Computed values

1. Hf4AlC2S in P-6m2: PBEsol + spin-orbit coupling electron phonon coupling lambda 0.21, three lowest branches share of lambda 14 %, superconducting temperature 0.00 K, superconducting temperature anisotropic 0.00 K, Sommerfeld coefficient with phonon enhancement 5.4 mJ/(K² mol of formula units), states of both spins at Fermi level 0.24 per eV per atom
2. MgAg2In in Fm-3m: r2SCAN meta-GGA electron phonon coupling lambda 0.31, three lowest branches share of lambda 53 %, superconducting temperature 0.00 K, superconducting temperature anisotropic 0.00 K, Sommerfeld coefficient with phonon enhancement 2.5 mJ/(K² mol of formula units), states of both spins at Fermi level 0.20 per eV per atom
3. Sr2Cu2Zn in Immm: r2SCAN meta-GGA electron phonon coupling lambda 0.40, three lowest branches share of lambda 51 %, superconducting temperature 0.16 K, superconducting temperature anisotropic 0.21 K, superconducting temperature by McMillan's formula 0.19 K, superconducting temperature by Allen and Dynes formula 0.19 K
4. Zr2NiAsP in P63/mmc: r2SCAN meta-GGA electron phonon coupling lambda 0.19, three lowest branches share of lambda 22 %, superconducting temperature 0.00 K, superconducting temperature anisotropic 0.00 K, Sommerfeld coefficient with phonon enhancement 2.3 mJ/(K² mol of formula units), states of both spins at Fermi level 0.16 per eV per atom
5. TmMgIn in P-62m: r2SCAN meta-GGA electron phonon coupling lambda 0.09, three lowest branches share of lambda 23 %, superconducting temperature without 4f moments 0.00 K, superconducting temperature anisotropic without 4f moments 0.00 K, Sommerfeld coefficient with phonon enhancement 0.99 mJ/(K² mol of formula units), states of both spins at Fermi level 0.13 per eV per atom
6. Sc2SiS in Cmcm: r2SCAN meta-GGA electron phonon coupling lambda 0.31, three lowest branches share of lambda 21 %, superconducting temperature 0.00 K, superconducting temperature anisotropic 0.00 K, Sommerfeld coefficient with phonon enhancement 5.3 mJ/(K² mol of formula units), states of both spins at Fermi level 0.43 per eV per atom
7. Heusler YPd2In: r2SCAN meta-GGA electron phonon coupling lambda 0.62, three lowest branches share of lambda 65 %, superconducting temperature 1.4 K, superconducting temperature anisotropic 1.4 K, superconducting temperature by McMillan's formula 1.5 K, superconducting temperature by Allen and Dynes formula 1.6 K
8. Y3Rh3Ga8 in Immm: r2SCAN meta-GGA electron phonon coupling lambda 0.56, three lowest branches share of lambda 15 %, superconducting temperature 1.8 K, superconducting temperature anisotropic 2.0 K, superconducting temperature by McMillan's formula 2.0 K, superconducting temperature by Allen and Dynes formula 2.1 K
9. B2 NiIn: r2SCAN meta-GGA electron phonon coupling lambda 0.36, three lowest branches share of lambda 81 %, superconducting temperature 0.00 K, superconducting temperature anisotropic 0.43 K, Sommerfeld coefficient with phonon enhancement 2.7 mJ/(K² mol of formula units), states of both spins at Fermi level 0.43 per eV per atom